Simulation summary

- orthorhombic tantalum(V) nitride, Cl replacing N (ClN), crystallographic site 8f, atomic coordinates (0, 0.05, 0.12): r²SCAN with HSE06 band edges (remark: further charges may be stable) double donor level (2+/+) above Ev 2.22 eV, double donor level (2+/+) below Ec 0.01 eV, donor level (+/0) above Ev 2.23 eV, donor level (+/0) below Ec 0.00 eV
- β-Ga2O3 [C2/m], Cl on O's site next to Li on Ga's site: DFT-r2SCAN donor level (+/0) above Ev 0.31 eV, acceptor level (0/−) above Ev 0.58 eV
- orthorhombic LaYTe₃ [Cmcm], Te vacancy (VTe), crystallographic site 8f, atomic coordinates (0, 0.35, 0.56): r²SCAN+rVV10 with HSE06 band edges (remark: further charges may be stable) double donor level (2+/+) above Ev 0.48 eV, double donor level (2+/+) below Ec 0.09 eV, donor level (+/0) above Ev 0.55 eV, donor level (+/0) below Ec 0.02 eV
- tetragonal Cu₂MoSe₄ [P-42m], Mn replacing Cu (MnCu): r²SCAN+rVV10 with HSE06 band edges acceptor level (0/−) above Ev 1.14 eV, acceptor level (0/−) below Ec 0.22 eV
- Ca2LaNbO6 [Pc], F on O's site, site 2a at 0.97 0.47 0.81: r²SCAN with HSE06 band edges (remark: further charges may be stable) donor level (+/0) above Ev 4.22 eV
- Ca2SiS4 [Pnma], Si on S's site, site 8d at 0.17 0.54 0.27: DFT-HSE06 (remark: further charges may be stable) transition level (4+/2+) above Ev 0.89 eV, transition level (4+/2+) below Ec 3.36 eV, double donor level (2+/+) above Ev 1.47 eV, double donor level (2+/+) below Ec 2.78 eV, donor level (+/0) above Ev 1.91 eV, donor level (+/0) below Ec 2.34 eV
- LiPrO2 [P21/c], C on O's site, site 4e at 0.41 0.24 0.98: r²SCAN with HSE06 band edges (remark: further charges may be stable; 4f levels left out) transition level (4+/3+) above Ev 2.19 eV, transition level (4+/3+) below Ec 2.77 eV, triple donor level (3+/2+) above Ev 2.42 eV, triple donor level (3+/2+) below Ec 2.54 eV, transition level (2+/0) above Ev 2.61 eV, transition level (2+/0) below Ec 2.35 eV
- bixbyite yttrium oxide, Ge replacing Y (GeY): DFT-HSE06 (remark: some electrons of Ge_Y(-2) may be the host's own) double acceptor level (−/2−) above Ev 5.15 eV, double acceptor level (−/2−) below Ec 0.51 eV
- Cs(NH3)NH2 [Pnma], Cs vacancy: DFT-HSE06 (remark: further charges may be stable) acceptor level (0/−) above Ev 0.69 eV, acceptor level (0/−) below Ec 3.24 eV
- rock-salt rubidium hydride, Cd replacing Rb (CdRb): DFT-HSE06 transition level (+/−) above Ev 2.85 eV, transition level (+/−) below Ec 1.05 eV
- monoclinic CdSO₄·H₂O [P2₁/c], Cl replacing O (ClO), Wyckoff position 4e at (0.28, 0.1, 0.23): r²SCAN with HSE06 band edges transition level (+/−) above Ev 3.77 eV, transition level (+/−) below Ec 1.86 eV
- alpha-titanium nitride bromide [Pmmn], Fe replacing Ti (FeTi): r²SCAN+rVV10 with HSE06 band edges (remark: further charges may be stable) acceptor level (0/−) above Ev 0.82 eV, acceptor level (0/−) below Ec 0.78 eV